According to r²SCAN+rVV10, titanium diphosphide (Pnma) has a conventional cell volume (12 atoms) of 169.4 Å³. At the DFT-PBE level, MgIn₂SiO₆ (P6̄m2) shows a unit-cell volume of 118.1 Å³ and a number of formula units Z of 1. At the MS0 level, Ag3Cu (P4/mmm) shows a conventional cell volume of 61.95 Å³ and a number of formula units Z of 1. At the DFT-r2SCAN level, Ac₅Ir₂O₁₂ (C2/m) shows a cell volume V of 637.6 Å³ and a number of atoms in the cell of 38. According to DFT-r2SCAN, MgPt (P4/mmm) has a unit cell volume of 30.90 Å³ and a number of formula units Z of 1. According to DFT-r2SCAN, stannic oxide (Fddd) has a unit-cell volume (48 atoms) of 1102 Å³. At the SevenNet-l3i5 (machine-learned potential) level, Mg₆As₂BiSb (Aem2) shows a volume of the unit cell of 1097 Å³, a number of formula units Z of 4 and a volume per atom of 27.44 Å³. At the DFT-r2SCAN level, ScAg₂Zn₉ (R3̄m) shows a volume of the unit cell (hexagonal axes, 36 atoms) of 550.1 Å³.